DFT (r2SCAN) gives the (10-110) surface of ScInS2 (R-3m) (ending in S over ScIn, from the bulk band edges) a CBM depth below vacuum of 3.84 eV. mTASK predicts that MgS₂ (001) (No. 205) (film 9.1 angstroms in thickness) has a CBM depth below vacuum of 2.07 eV.